compound, space group, theory, result
monoclinic Li4GeIrO6, C2, r2SCAN shifted to the HSE06 gap, refractive index at long wavelengths 2.28; electronic permittivity 5.18; refractive index at 589 nm 2.11; birefringence at long wavelengths 0.533; birefringence at 589 nm 1.407; onset of direct absorption at 1 per μm 1.61 eV
triclinic UHCl6, P-1, r2SCAN+rVV10 shifted to the HSE06 gap, refractive index at long wavelengths 1.83; electronic permittivity 3.34; refractive index at 589 nm 1.87; birefringence at long wavelengths 0.197; birefringence at 589 nm 0.213; Abbe number 29
rhombohedral SrPbU2O8, R-3m, r2SCAN shifted to the HSE06 gap, refractive index at long wavelengths 2.39; electronic permittivity 5.71; refractive index at 589 nm 2.52; birefringence at long wavelengths 0.004; birefringence at 589 nm 0.053; Abbe number 13
tetragonal Zn2AsCl, I-42d, r2SCAN shifted to the HSE06 gap, refractive index at long wavelengths 2.42; electronic permittivity 5.87; refractive index at 589 nm 2.64; birefringence at long wavelengths 0.115; birefringence at 589 nm 0.159; onset of direct absorption at 1 per μm 2.42 eV